First-principles data

* hexagonal molybdenum dinitride (MoN₂) [P6₃/mmc]: r²SCAN+rVV10 unit-cell volume (Z = 2) 56.53 Å³
* monoclinic AlGaS₂Se [Cm]: LDA unit cell volume 214.4 Å³, number of atoms in the cell 10
* monoclinic BeCuGaSe₃ [Cm]: PBEsol+D3(BJ) cell volume V 232.7 Å³, number of formula units Z 2, volume per atom 19.39 Å³
* KTcO(PO4) [P4122]: r²SCAN unit cell volume 455.7 Å³, number of atoms in the cell 32, volume per atom 14.24 Å³
* tetragonal Ca₃Ga₂ [P4₂/mnm]: r²SCAN unit cell volume (20 atoms) 542.8 Å³
* orthorhombic CFe₂SiU [Cmcm]: MACE-MPA-0 (machine-learned potential) unit cell volume 259.8 Å³, number of atoms in the cell 20
* tetragonal O₆PbSrTi₂ [P4/mmm]: MACE-MPA-0 (machine-learned potential) unit-cell volume 124.0 Å³, number of formula units Z 1
* trigonal C₃MoTa₂ [P3̄m1]: PBEsol volume of the unit cell (Z = 1) 64.08 Å³